Computed values

tetragonal PtCo₄Ti₅ in P4/mmm, #123 by PET-OMat-S (machine-learned potential) -> unit cell volume (Z = 1) 136.7 Å³, volume per atom 13.67 Å³
Mg5O(OH)8 in P-3m1 by r²SCAN+rVV10 -> unit cell volume 176.4 Å³, number of atoms in the cell 22
tetragonal Co₃Pt₄Fe in P4̄m2, #115 by PBEsol -> unit cell volume (Z = 1) 104.2 Å³, volume per atom 13.02 Å³
Co2PtNi5 in P4/mmm by AM05 -> unit cell volume (8 atoms) 88.00 Å³, volume per atom 11.00 Å³
InI3 in P21/c by r²SCAN+rVV10 -> unit cell volume (16 atoms) 686.9 Å³, volume per atom 42.93 Å³
Ba2TiO3H in Immm by HSE06 -> unit cell volume 213.2 Å³, number of atoms in the cell 14
monoclinic PaBa₂As₃ in C2/m, #12 by r²SCAN+rVV10 -> unit cell volume (Z = 4) 761.5 Å³
orthorhombic Ta₂HfC₂ in Immm, #71 by PET-MAD-S 1.6 (machine-learned potential) -> unit cell volume (10 atoms) 135.6 Å³
monoclinic Al₂Cs₂P₂S in C2/m, #12 by HSE12s+SOC -> unit cell volume (Z = 2) 390.8 Å³
monoclinic Ca₄GdO₁₀B₃ in Cm, #8 by rev-vdW-DF2 -> unit cell volume 450.7 Å³, number of formula units Z 2, volume per atom 12.52 Å³
tetragonal AuZnNi₈Lu₂ in P4̄m2, #115 by N12 -> unit cell volume 158.3 Å³, number of atoms in the cell 12
orthorhombic Ag in C222₁, #20 by r2SCAN -> unit cell volume 420.0 Å³, number of atoms in the cell 24
rhombohedral Y₃N₂ in R3̄m, #166 by LDA -> unit cell volume (hexagonal axes) 263.3 Å³, number of formula units Z 3
matlockite-type BaFI by PET-OMat-S+D3(BJ) (machine-learned potential) -> unit cell volume (6 atoms) 173.6 Å³
C7H7Cl2CuN7 in P-1 by r²SCAN+D3(BJ) -> unit cell volume 564.5 Å³, number of atoms in the cell 48
SnGeSb4Te8 in P2/m by PBE -> unit cell volume 436.7 Å³, number of atoms in the cell 14, volume per atom 31.19 Å³
Al4PAsBiSb in Pm by r2SCAN -> unit cell volume 206.9 Å³, number of formula units Z 1
orthorhombic CuMnLaP₂ in F222, #22 by PBEsol -> unit cell volume (Z = 12) 972.3 Å³
orthorhombic Al₃GaN₂Sb₂ in Cmm2, #35 by PBEsol -> unit cell volume 297.5 Å³, number of formula units Z 2
Ca2Pd2Zn in C2/m by HSE06 -> unit cell volume (Z = 2) 217.6 Å³
BaYCuTe3 in Cmcm by r²SCAN+rVV10 -> unit cell volume 740.6 Å³, number of formula units Z 4, volume per atom 30.86 Å³
monoclinic NbNi₃O₆ in P2₁/c, #14 by r²SCAN+U -> unit cell volume (40 atoms) 419.2 Å³
orthorhombic Ru₂Sc₂GeSi in Pmn2₁, #31 by PBE -> unit cell volume 198.9 Å³, number of formula units Z 2, volume per atom 16.57 Å³
SrCoO2 in P3121 by r²SCAN+rVV10 -> unit cell volume 179.1 Å³, number of formula units Z 3